Calculated properties

compound & symmetry & case & theory & remark & result \\
\hline
cubic BAs & F-43m & biaxially strained by +1% in the (110) plane & PET-OMat-S (machine-learned potential) & - & strain energy per atom 2.901 meV atom⁻¹; ⟨σ$_∥$⟩ (tension positive) 3.220 GPa \\
Cu3Au-type Cu$_3$Pt & - & - & r2SCAN & - & Pt 5d partial density of states at the Fermi level per eV per Pt atom 0.28; Cu 3d partial density of states at the Fermi level per eV per Cu atom 0.19 \\
cubic perovskite SnCsCl$_3$ & - & - & r2SCAN with spin–orbit coupling & The undoped crystal's own electrons and holes change the coefficient by 10 μV/K or more up to 10¹⁸ per cm³ at 900 K, and the second set's often at heavier doping and lower temperature too. Those values hang on the gap, and on giving electrons and holes the same relaxation time. r2SCAN usually makes a gap too narrow. HSE06 gives these bands a gap of 0.81 eV & Seebeck coefficient S of the undoped material at room temperature 314 uV/K; Seebeck coefficient S of the undoped material at 600 K 213 uV/K; Seebeck coefficient S of the undoped material at 900 K 159 uV/K \\
AlFeGe & P4/nmm & - & SevenNet-l3i5 (machine-learned potential) & - & atomic volume 14 Å3/atom \\
monoclinic HfO$_2$ & - & Ti–Sr defect pair ($\mathrm{Ti_{Hf}}$–$\mathrm{Sr_{Hf}}$) & PBE0 & the host may rearrange around Sr_Hf–Ti_Hf(0) & (0/-2) transition level above the valence band 1.77 eV \\
AuNiCuO$_4$ & Imma & - & r2SCAN+U & metallic, and in good metals electrons carry most of the heat & Pugh's ratio B/G 3.58; v$_l$ 5.23 km s⁻¹; transverse speed of sound 2.36 km s⁻¹; Debye-averaged speed of sound 2.66 km s⁻¹; θ$_D$ 355 K; minimum lattice thermal conductivity κ$_{min}$ 1.1 W/m·K \\
Ag$_2$GeS$_3$ & Cc & - & HSE06 with spin–orbit coupling & - & carrier concentration n = p in the undoped material at 900 K 4.9e+15 cm^-3 \\
trigonal AgSnNb2S4 & P-3m1, #164 & - & r2SCAN & - & N(E$_F$) with SOC 0.20 per eV per atom \\
BiAu$_7$Ba$_2$ & P-4m2 & - & r2SCAN & - & lightness in the CIE L*a*b* color space 77; CIELAB a* (+ red, − green) 0.00; b* coordinate in CIELAB colour space 8; C* (CIELAB color) 8 \\
GaEr & Cmcm & (010) facet, terminated by Er over Ga & r2SCAN & - & isotropic surface stress f (tensile positive) 1.0 N/m \\
tetragonal lead titanate (210) grown on tetragonal Mg$_2$NF(001) & - & - & r2SCAN+rVV10 with HSE06 band edges & - & E$_v$(PbTiO$_3$) - E$_v$(Mg$_2$NF) -0.709 eV; E$_c$(PbTiO$_3$) - E$_c$(Mg$_2$NF) -1.52 eV \\
ScHo$_2$Tl$_3$Se$_6$ & C2/m & - & r2SCAN+rVV10 & - & m$_e$* along a 0.64 m_e; electron effective mass m$_e$* along the b direction 0.75 m_e; effective mass of electrons along the ab-plane normal 6.0 m_e \\
Pm-3m SmRh(100) on P63/mmc AlTi4N3(0001) & - & - & r2SCAN+rVV10 & - & interface separation energy 4.96 J/m2; minimum distance across the interface d$_{min}$ 2.33 Å; contact potential difference -0.561 eV \\
In$_2$Ba$_2$O$_5$ & Pmm2 & (010) facet, terminated by half a plane of InO$_2$ over Ba & r2SCAN & - & change in distance of the outermost In atoms from the slab midplane on relaxation -0.17 Å \\
antiperovskite SnCa$_3$O & Pm-3m & Cl substituting for O ($\mathrm{Cl_{O}}$), 1 of 7 replaced & LDA & - & calculated E$_{LUMO}$ − E$_{HOMO}$ 0.000 eV \\
Mg2FeTeO6 & P1 & at 300 K & r2SCAN+U & - & κ$_L$ 7.8 W/m·K; κ$_L$ (isotopically pure) 7.9 W/m·K; lattice thermal conductivity at a grain size of 100 nm 5.1 W/m·K; thermal diffusivity α (lattice only) 2.8 mm²/s; isochoric heat capacity Cv 2.84 MJ/(m³ K); heat-capacity-weighted anharmonic linewidth-to-frequency ratio in percent 1.5 \\
ZnO & P6$_3$mc & biaxially strained by -0.5% in the (11-20) plane & PBEsol & - & lowest zone-centre optic mode frequency (negative when imaginary) 29.53 cm^-1 \\
LaPu2O6 & Cm & - & r2SCAN+U & - & number of electrons in occupied 5f states per Pu atom 4.7; centroid of the occupied Pu 5f PDOS (E$_{VBM}$ = 0) -1.60 eV; number of electrons in occupied 2p states per O atom 4.6; centroid of the occupied O 2p PDOS (E$_{VBM}$ = 0) -2.44 eV \\
anti-ThCr2Si2-type BiGd$_2$O$_2$ & - & - & HSE06 & - & calculated VBM–CBM gap 0.0 eV \\
Cd$_2$GeSiAs$_4$ & I-4 & - & r2SCAN+rVV10 & - & mean onsite force constant of the cadmium atoms 93 N/m; mean onsite force constant of the germanium atoms 182 N/m; mean onsite force constant of the silicon atoms 203 N/m; mean onsite force constant of the arsenic atoms 165 N/m \\
AlAuHf & P-6m2 & - & r2SCAN & - & atomic volume 18 Å3/atom \\
BeB$_2$C$_4$ & Cm & - & G0W0 from r2SCAN, with spin-orbit coupling where it matters, at 300 K & - & conduction-band density of states mass from G₀W₀ 0.41 m_e \\
ZnEuSi & P6$_3$/mmc & - & HSE06 & - & calculated VBM–CBM gap 0.0 eV \\
Zr$_3$BaO$_4$F$_6$ & Fm-3m & - & r2SCAN & - & first-neighbor distance r(Zr–O) 2.13 Å; first-neighbor distance r(Zr–F) 2.21 Å; first-neighbor distance r(Ba–O) 2.61 Å \\
NaNO$_2$ & Imm2 & - & r2SCAN0 & - & shear modulus (isotropic average) 13.9 GPa; polycrystalline Young's modulus E 36.3 GPa; isotropic Poisson's ratio 0.307; elastic stiffness coefficient c$_{11}$ 38.6 GPa; elastic stiffness coefficient c$_{12}$ 24.8 GPa; elastic stiffness coefficient c$_{13}$ 11.9 GPa \\
ZrSc$_2$MnS$_6$ & R3 & - & r2SCAN & - & Pugh's ratio B/G 2.33; v$_l$ 6.20 km s⁻¹; transverse speed of sound 3.24 km s⁻¹; Debye-averaged speed of sound 3.62 km s⁻¹; θ$_D$ 391 K; minimum lattice thermal conductivity κ$_{min}$ 0.93 W/m·K \\
In$_9$Au$_2$La$_3$ & Immm & - & r2SCAN & - & La 5d partial density of states at the Fermi level per eV per La atom 0.63; La 4f partial density of states at the Fermi level per eV per La atom 0.090; Au 5d partial density of states at the Fermi level per eV per Au atom 0.073; In 5s partial density of states at the Fermi level per eV per In atom 0.057; In 5p partial density of states at the Fermi level per eV per In atom 0.18 \\
GaFrS$_2$ & C2/c & - & r2SCAN+rVV10 & - & convex hull distance ΔE$_{hull}$ 0.0 meV atom⁻¹; crystal density 4.73 g/cm³; formation energy with SOC -1.230 eV per atom \\
Hg$_3$Pd$_4$Ni & P4/mmm & - & r2SCAN & - & ΔE$_f$ -0.1 eV per atom \\
Na2NiO2 & Cmc21 & - & r2SCAN and r2SCAN+U & signs depend on the cell's orientation & Pockels tensor component r$_{51}$ (electronic part) -0.61 pm/V; Pockels tensor component r$_{13}$ (electronic part) -0.45 pm/V \\
LiGeTaO5 & P21/c & - & r2SCAN & - & total magnetic moment per atom 0.0 Bohr magnetons per atom \\
Pd$_2$Ni$_7$Ca$_3$ & R-3m & - & r2SCAN & - & total magnetic moment per atom 0.2 Bohr magnetons per atom \\